Simulation summary

Pd$_{3}$CdPbS$_{2}$(0001) slab (R$\bar{3}$m, no. 166)
functional: DFT (r2SCAN)
E$_{ad}$ of C using r²SCAN: 3.539 eV
r²SCAN adsorption energy of CH$_{3}$: 1.32 eV
atomic carbon adsorption energy minus CH$_{3}$ adsorption energy from the r²SCAN meta-GGA: 2.22 eV